Computed values

| compound | symmetry | measured | theory | bulk elastic modulus [GPa] |
|---|---|---|---|---|
| Cu4Pt2Co | P1, triclinic | - | MACE-MPA-0 (machine-learned potential) | 165 |
| orthorhombic KCN | Pmmn, orthorhombic | KCN (NaCl type, Fm-3m): bulk modulus = 14.3 GPa | AM05, Reuss's bound, as under hydrostatic pressure | 14 |
| FeKF4 | Cmcm, orthorhombic | - | r2SCAN+U | 50 |
| GaIn2Pd2Ba | P4/mmm, tetragonal | - | r2SCAN meta-GGA | 61 |